DFT results

Formula  Space group  System  Method  HSE06 BTE lattice thermal conductivity κL in the best-conducting direction at 300 K [W/mK]  Average isotopically pure lattice thermal conductivity at 300 K (BTE, HSE06) [W/mK]  Relative weight of the four-phonon channel in the scattering of phonons that carry heat, from HSE06-based Boltzmann transport at 300 K [%]  Thermal-conductivity-weighted median phonon mean free path at 300 K from HSE06 BTE calculations [nm]  BTE-calculated a-axis lattice thermal conductivity κL at T = 300 K at the HSE06 level [W/mK]  κ_lat along the b axis at 300 K from the phonon Boltzmann equation in HSE06 [W/mK]
LaYO4  Cm  temperature: 300  HSE06  8.25  7.38  5.4  27.7  8.09  7.88